- rhombohedral scandium hafnium tantalum nitride Sc4Hf3TaN8 (R-3m, No. 166): r2SCAN unit cell volume (hexagonal axes, Z = 3) 541.9 Å³